Simulation summary

Calculations on triclinic Mn2P3O10 (P-1) with r²SCAN+U yield an energy above hull (E_hull) of 43 meV per atom and a mass density of 2.62 g/cm3.
With r2SCAN, we obtain for hexagonal GaV2C (P63/mmc) an electron-phonon interaction constant λel-ph of 0.32, a percentage of the electron-phonon coupling constant λ from the three lowest branches of 14 %, a superconducting Tc of 0.00 K, an anisotropic superconducting transition temperature of 0.12 K, a phonon-enhanced Sommerfeld coefficient of 7.4 mJ/(K² mol of formula units) and a D(EF) including both spins of 0.60 per eV per atom.